r2SCAN+rVV10 predicts that Pd2B(010)/Cu2CdGeTe4(001) (remark: this method failed a lab check: work of separation) has an interface separation energy of 1.30 J/m^2.
r2SCAN+rVV10 predicts that Na(110) on Ta-ended TaN(10−12) (tungsten carbide structure) has a work of interfacial separation per unit area of 1.40 J/m^2, a W_ad (capped at 2γ_metal) of 0.526 J/m^2, an equilibrium wetting angle θ_eq of 0 deg and an interfacial separation of 2.42 angstrom.
r2SCAN+rVV10 gives P213 FeSi(110) on P21/m HfS3(001) an interface separation energy of 0.996 J/m^2, a shortest interfacial contact distance of 2.24 angstrom and an interfacial dipole energy of 0.402 eV.
r2SCAN+rVV10 gives cubic GaN(110)/BaAgSb(10-10) an interface separation energy of 0.829 J/m^2, a shortest interfacial contact distance of 2.32 angstrom and an interfacial dipole energy of 0.530 eV.
r2SCAN+rVV10 gives HfSiS(001)/Cu2ZnSiS4(010) (remark: this method failed a lab check: work of separation) an interface separation energy of 0.36 J/m^2.
r2SCAN+rVV10 gives hexagonal BN(0001)/cubic GeTe(100) an interface separation energy of 0.34 J/m^2, a shortest interfacial contact distance of 3.60 angstrom and an interfacial dipole energy of -0.29 eV.
r2SCAN+rVV10 gives C2/m NbSb2(001) on P42/mnm IrO2(100) an interface separation energy of 3.70 J/m^2, a shortest interfacial contact distance of 1.95 angstrom and a contact potential difference Φ(NbSb2) − Φ(IrO2) of -2.45 eV.
r2SCAN+rVV10 predicts that B13C2(0001)/hexagonal La(0001), lattice match 2 has an interface separation energy of 4.01 J/m^2, a shortest interfacial contact distance of 2.52 angstrom and a contact potential difference Φ(B13C2) − Φ(La) of 1.78 eV.
r2SCAN+rVV10 gives KI(100)/RbLuSe2(0001) an interface separation energy of 0.203 J/m^2, a shortest interfacial contact distance of 3.03 angstrom and an interfacial dipole energy of 1.27 eV.
r2SCAN+rVV10 gives SnO2(100)/Si(110), lattice match 2 an interface separation energy of 2.96 J/m^2, a shortest interfacial contact distance of 1.66 angstrom and an interfacial dipole energy of 0.641 eV.
r2SCAN+rVV10 gives Co2MnSi(111)/rhombohedral Al2O3(0001) (remark: this method failed a lab check: work of separation) an interface separation energy of 1.83 J/m^2.
r2SCAN+rVV10 predicts that Ni(001) on MgWO4(010) (wolframite structure) (remark: this method failed a lab check: a work of adhesion's change between two substrates) has a work of interfacial separation per unit area of 1.01 J/m^2, a W_ad (capped at 2γ_metal) of 1.01 J/m^2 and an equilibrium wetting angle θ_eq of 131 deg.
r2SCAN+rVV10 predicts that ScNbO4(11-1)/YTaO4(11-1) has an interface separation energy of 2.36 J/m^2, a shortest interfacial contact distance of 1.97 angstrom and an interfacial dipole energy of 0.25 eV.
r2SCAN+rVV10 predicts that ScNi2(111)/CaO(100), lattice match 2 (remark: this method failed a lab check: work of separation) has an interface separation energy of 1.14 J/m^2.
r2SCAN+rVV10 gives GeAsSe(001)/BaSe3(001) an interface separation energy of 0.197 J/m^2, a shortest interfacial contact distance of 3.35 angstrom and an interfacial dipole energy of 0.0514 eV.
r2SCAN+rVV10 predicts that Fm-3m MgS(100) on Pnma BaCu2S2(100) has an interface separation energy of 0.89 J/m^2, a shortest interfacial contact distance of 2.25 angstrom and an interfacial dipole energy of -1.02 eV.
r2SCAN+rVV10 predicts that MgBr2(0001)/InGaO3(10-10), lattice match 3 has an interface separation energy of 0.258 J/m^2, a shortest interfacial contact distance of 3.17 angstrom and an interfacial dipole energy of -0.324 eV.
r2SCAN+rVV10 gives P63/mmc AuSn(10-10) on Pnma BiCuS2(001) (remark: this method failed a lab check: work of separation) an interface separation energy of 0.528 J/m^2.
r2SCAN+rVV10 gives InF3(01-12)/Mg3Nb6O11(0001) an interface separation energy of 2.13 J/m^2 and a shortest interfacial contact distance of 1.93 angstrom.
r2SCAN+rVV10 gives Cmcm ZrSi2(010) on Pnma Ni2Ge(100) an interface separation energy of 3.95 J/m^2, a shortest interfacial contact distance of 2.26 angstrom and a contact potential difference Φ(ZrSi2) − Φ(Ni2Ge) of -1.39 eV.
r2SCAN+rVV10 gives La4Ti3O12(0001)/Ta2O5(100) an interface separation energy of 1.17 J/m^2, a shortest interfacial contact distance of 2.04 angstrom and an interfacial dipole energy of -2.35 eV.
r2SCAN+rVV10 gives Lu(10-10)/Sn2S3(001) (remark: this method failed a lab check: work of separation) an interface separation energy of 3.87 J/m^2.
r2SCAN+rVV10 predicts that C2/m Sr2Ru3O10(110) on P63/mmc Ti2AlC(0001) has an interface separation energy of 8.14 J/m^2, a shortest interfacial contact distance of 1.96 angstrom and a contact potential difference Φ(Sr2Ru3O10) − Φ(Ti2AlC) of 1.00 eV.
r2SCAN+rVV10 gives cubic CdS(100)/SmSF(001) an interface separation energy of 0.35 J/m^2, a shortest interfacial contact distance of 2.72 angstrom and an interfacial dipole energy of 0.08 eV.
r2SCAN+rVV10 predicts that LuNiSb(110)/La2Hf2O7(110) has an interface separation energy of 0.962 J/m^2, a shortest interfacial contact distance of 1.99 angstrom and an interfacial dipole energy of 1.61 eV.
r2SCAN+rVV10 gives Pnma GdAlO3(001) on P2/c GdTaO4(001) an interface separation energy of 2.05 J/m^2, a shortest interfacial contact distance of 1.88 angstrom and an interfacial dipole energy of -0.831 eV.
r2SCAN+rVV10 gives Pt3Te4(0001)/GeS(100) (remark: this method failed a lab check: work of separation) an interface separation energy of 0.383 J/m^2.
r2SCAN+rVV10 predicts that KBr(100)/Ca4Bi2O(001), lattice match 2 has an interface separation energy of 0.403 J/m^2, a shortest interfacial contact distance of 2.98 angstrom and an interfacial dipole energy of -1.69 eV.
r2SCAN+rVV10 predicts that NiAl(111)/Bi4Ge3O12(110) (remark: this method failed a lab check: work of separation) has an interface separation energy of 2.40 J/m^2.
r2SCAN+rVV10 gives CoS2(100)/Rh(100) an interface separation energy of 2.49 J/m^2, a shortest interfacial contact distance of 2.26 angstrom and a contact potential difference Φ(CoS2) − Φ(Rh) of -0.66 eV.
r2SCAN+rVV10 gives the TiN(001)–Si-ended Mo3Si(110) interface a work of interfacial separation per unit area of 1.66 J/m^2, a W_ad (capped at 2γ_metal) of 1.66 J/m^2, an equilibrium wetting angle θ_eq of 94 deg and an interfacial separation of 2.05 angstrom.
r2SCAN+rVV10 predicts that the NiAl(110)–BaO-ended BaTiO3(001) interface (remark: the interface didn't stay intact; this method failed a lab check: a work of adhesion's change between two substrates) has a work of interfacial separation per unit area of 0.84 J/m^2, a W_ad (capped at 2γ_metal) of 0.84 J/m^2 and an equilibrium wetting angle θ_eq of 125 deg.